Calculated properties

- intermetallic Y$_{2}$PtGa$_{10}$ in I4/mmm, tetragonal: r²SCAN unit-cell volume (Z = 2) 489.8 Å³